α-dicesium molybdate (space group Pnma) by r2SCAN meta-GGA -> electron polaron level depth (E_CBM − ε_pol) 2.23 eV, self-trapping energy E_ST for electrons 1.01 eV
YScO2(O2) (space group Cm) by r2SCAN meta-GGA -> electron polaron level depth (E_CBM − ε_pol) 4.09 eV, self-trapping energy E_ST for electrons 2.48 eV